First-principles data

Compound & Space group & Functional & Minimum pitch between two waveguides at 1310 nm [nm] \\
\hline
K2LiInAs2 & Cmce & MPB, on r²SCAN with the gap of HSE06 & 1115 \\